Rb2AuI (No. 166) / SevenNet-l3i5 (machine-learned potential) / unit cell volume (hexagonal axes, 12 atoms) 584.1 Å³